With PBEsol, we obtain for Ba₄SrTe₅ [R-3m] a unit cell volume (hexagonal axes) of 1219 Å³, a number of formula units Z of 3 and a volume per atom of 40.62 Å³.
Calculations on CdHgZn₂Te₄ [Pm] with WC yield a unit cell volume of 246.4 Å³, a number of atoms in the cell of 8 and a volume per atom of 30.80 Å³.
With r²SCAN, we obtain for copper monosulfide (CuS) [F-43m] a unit cell volume of 137.7 Å³, a number of atoms in the cell of 8 and a volume per atom of 17.21 Å³.
Calculations on BaSr₃Ca₄Bi₄S₂ [Amm2] with SevenNet-l3i5 (machine-learned potential) yield a unit cell volume of 962.8 Å³ and a number of formula units Z of 2.
With PET-OMAD-S (machine-learned potential), we obtain for WHf₂SiO₈ [Pm] a unit cell volume of 131.1 Å³ and a number of formula units Z of 1.
Calculations on TiPtCoAl [F-43m] with PET-OMat-S (machine-learned potential) (remark: not the ground state) yield a unit cell volume (16 atoms) of 226.2 Å³.
Calculations on Pt₃Cd₃Ge₂ [Pmm2] with PBE yield a unit cell volume of 151.0 Å³, a number of atoms in the cell of 8 and a volume per atom of 18.88 Å³.
With r²SCAN, we obtain for Ag₂MgSiSe₃S [Cm] a unit cell volume (16 atoms) of 387.7 Å³.
Calculations on BaPbTi₂O₆ [I4mm] with PBE yield a unit cell volume of 281.1 Å³ and a number of formula units Z of 2.
With MACE-MPA-0+D3(BJ) (machine-learned potential), we obtain for γ-GaSe [R3m] a unit cell volume (hexagonal axes, 12 atoms) of 295.0 Å³.
With optB86b-vdW, we obtain for Na₃VB₆O₁₃ [P2₁2₁2₁] a unit cell volume (Z = 4) of 975.2 Å³.
Calculations on HoNbGe [P4/nmm] with r²SCAN yield a unit cell volume of 125.2 Å³, a number of atoms in the cell of 6 and a volume per atom of 20.87 Å³.
With LDA, we obtain for CdHgSSe [P3m1] a unit cell volume of 103.3 Å³, a number of formula units Z of 1 and a volume per atom of 25.83 Å³.
With PBEsol, we obtain for Ba₃CrO₆ [R-3] a unit cell volume (hexagonal axes) of 465.6 Å³ and a number of formula units Z of 3.
Calculations on Mg₂Zr [I4/mmm] with PBEsol yield a unit cell volume of 130.0 Å³ and a number of formula units Z of 2.
Calculations on low cristobalite (silicon dioxide) with PBEsol yield a unit cell volume (Z = 4) of 179.2 Å³.
Calculations on Li₂NdTmSe₄ [P2/m] with r²SCAN yield a unit cell volume of 189.7 Å³, a number of atoms in the cell of 8 and a volume per atom of 23.71 Å³.
With r2SCAN+D3(BJ), we obtain for titanium orthosilicate (TiSiO₄) [P2] a unit cell volume (Z = 3) of 265.7 Å³.
With r²SCAN, we obtain for strontium fluoroberyllate (SrBeF₄) [Cmcm] a unit cell volume (Z = 4) of 330.0 Å³.
Calculations on Mg₅SeS₄ [I4/mmm] with r²SCAN yield a unit cell volume of 364.0 Å³ and a number of atoms in the cell of 20.
Calculations on tripotassium vanadate (K₃VO₄) [P2₁3] with r2SCAN+rVV10 yield a unit cell volume (32 atoms) of 550.1 Å³.
With r²SCAN, we obtain for Ba₈Bi₄Zr₃O₂₄ [I4/mmm] a unit cell volume of 1214 Å³ and a number of atoms in the cell of 78.
With PET-OMAD-S (machine-learned potential), we obtain for CuGaCd [Pmmm] a unit cell volume (3 atoms) of 52.67 Å³.
Calculations on BaPd₂Bi₂ [P2₁/m] with r2SCAN+rVV10 yield a unit cell volume of 260.3 Å³ and a number of atoms in the cell of 10.